delafossite CoPdO2 (R-3m); r²SCAN+U; electrons per atom (filled shells, Co 3d): 7.2; band centre from the Fermi level (filled shells, Co 3d): -3.45 eV; electrons per atom (filled shells, Pd 4d): 8.9; band centre from the Fermi level (filled shells, Pd 4d): -2.77 eV; electrons per atom (filled shells, O 2p): 4.9; band centre from the Fermi level (filled shells, O 2p): -5.48 eV